Crystal  Space group  Method  Basal-plane hole effective mass [mₑ]  c-axis hole effective mass [mₑ]
GeO$_8$WY$_2$  I$\bar{4}$, No. 82  DFT-r2SCAN  4.0  14